First-principles data

Compound	Space group	System	Theory	Remark	Result
SnBe2SiP4	I-4, #82	holes	r²SCAN + SOC	-	Seebeck coefficient at 900 K (doping 1e+18 per cm³) 649 μV/K; Seebeck coefficient at 900 K (doping 1e+19 per cm³) 455 μV/K; Seebeck coefficient at 900 K (doping 1e+20 per cm³) 267 μV/K; Seebeck coefficient at 900 K (doping 1e+21 per cm³) 120 μV/K
hexagonal GeSb4Te7	P-3m1	electrons	r²SCAN + SOC	The undoped crystal's own electrons and holes change the coefficient by 10 μV/K or more up to 10¹⁸ per cm³ at 300 K, up to 10¹⁹ at 600 K and up to 10²⁰ at 900 K, and the second set's often at heavier doping and lower temperature too. Those values, of which some even have their sign reversed, hang on the gap, and on giving electrons and holes the same relaxation time. r2SCAN usually makes a gap too narrow. HSE06 gives these bands a gap of 0.10 eV	Seebeck coefficient at 900 K (doping 1e+21 per cm³) -102 μV/K
MgCu2GeTe4	I-42m, #121	electrons	HSE06 + SOC	-	Seebeck coefficient at 900 K (doping 1e+18 per cm³) -273 μV/K; Seebeck coefficient at 900 K (doping 1e+19 per cm³) -384 μV/K; Seebeck coefficient at 900 K (doping 1e+20 per cm³) -210 μV/K; Seebeck coefficient at 900 K (doping 1e+21 per cm³) -88 μV/K
rock-salt HoAs	-	electrons	r²SCAN + SOC	The undoped crystal's own electrons and holes change the coefficient by 10 μV/K or more up to 10²⁰ per cm³ at 300 K, up to 10²¹ at 600 K and up to 10²¹ at 900 K, and the second set's often at heavier doping and lower temperature too. Those values hang on the overlap, and on giving electrons and holes the same relaxation time. r2SCAN can close a real gap. In the DFT code and without spin-orbit coupling, HSE06 gives these bands no gap	Seebeck coefficient at 900 K (doping 1e+18 per cm³) -19 μV/K; Seebeck coefficient at 900 K (doping 1e+19 per cm³) -19 μV/K; Seebeck coefficient at 900 K (doping 1e+20 per cm³) -22 μV/K; Seebeck coefficient at 900 K (doping 1e+21 per cm³) -35 μV/K
cubic ZnLiSb	-	holes	r²SCAN + SOC	The undoped crystal's own electrons and holes change the coefficient by 10 μV/K or more up to 10¹⁸ per cm³ at 900 K, and the second set's often at heavier doping and lower temperature too. Those values hang on the gap, and on giving electrons and holes the same relaxation time. r2SCAN usually makes a gap too narrow. HSE06 gives these bands a gap of 1.17 eV	Seebeck coefficient at 900 K (doping 1e+18 per cm³) 512 μV/K; Seebeck coefficient at 900 K (doping 1e+19 per cm³) 354 μV/K; Seebeck coefficient at 900 K (doping 1e+20 per cm³) 179 μV/K
MgSrF4	Cmc2_1, #36	electrons	HSE06 + SOC	-	Seebeck coefficient at 900 K (doping 1e+18 per cm³) -562 μV/K; Seebeck coefficient at 900 K (doping 1e+19 per cm³) -364 μV/K; Seebeck coefficient at 900 K (doping 1e+20 per cm³) -178 μV/K
CaVF7	P21/m	electrons	HSE06 + SOC	The electrons are so heavy that they may hop rather than move in bands, which the calculation assumes	Seebeck coefficient at 900 K (doping 1e+18 per cm³) -878 μV/K; Seebeck coefficient at 900 K (doping 1e+19 per cm³) -679 μV/K; Seebeck coefficient at 900 K (doping 1e+20 per cm³) -481 μV/K; Seebeck coefficient at 900 K (doping 1e+21 per cm³) -281 μV/K
Bi2SiO5	C2/c	holes	r²SCAN + SOC	The holes are so heavy that they may hop rather than move in bands, which the calculation assumes	Seebeck coefficient at 900 K (doping 1e+18 per cm³) 825 μV/K; Seebeck coefficient at 900 K (doping 1e+19 per cm³) 627 μV/K; Seebeck coefficient at 900 K (doping 1e+20 per cm³) 429 μV/K; Seebeck coefficient at 900 K (doping 1e+21 per cm³) 230 μV/K